{"compound": "SrCaAg2As2", "space_group": "P-3m1, #164", "method": "DFT (PBEsol)", "shear modulus (Hill average) [GPa]": 33.94, "Young's modulus (Hill average) [GPa]": 85.47, "elastic constant C11 [GPa]": 140.1, "elastic constant C12 [GPa]": 60.25, "elastic constant C13 [GPa]": 28.50, "elastic constant C33 [GPa]": 67.06}
{"compound": "FeCoPt6", "space_group": "Fm-3m, #225", "system": "(1,1) superlattice", "method": "PET-OMat-S (machine-learned potential)", "shear modulus (Hill average) [GPa]": 81.44, "Young's modulus (Hill average) [GPa]": 213.0, "Poisson's ratio (Hill average)": 0.308, "longitudinal speed of sound in a polycrystal [km/s]": 4.028, "transverse speed of sound in a polycrystal [km/s]": 2.122, "elastic Debye temperature [K]": 288.0}